When hexagonal Zr$_{5}$CoSb$_{3}$ (P6$_{3}$/mcm) is calculated with r2SCAN meta-GGA, the formation energy relative to the convex hull is 17 meV per atom, the E$_{coh}$ is 5.27 eV atom⁻¹, the density of states at the Fermi level is 0.53 per eV per atom, the unrenormalized Sommerfeld coefficient γ$_{0}$ is 11.34 mJ/(mol K²), the mass per unit volume is 7.85 g/cc and the formation enthalpy with spin-orbit coupling is -0.734 eV atom⁻¹.